Simulation summary

formula	symmetry	system	functional	phononic part of the thermal conductivity for heat flow along the crystallographic a axis [W/(m·K)]	lattice thermal conductivity along [010] [W/(m·K)]	κ_L,c [W/(m·K)]
SrHfWO6 (strontium hafnium tungsten oxide)	P-31c, no. 163	temperature: 600 K	r2SCAN meta-GGA	2.4	2.4	1.4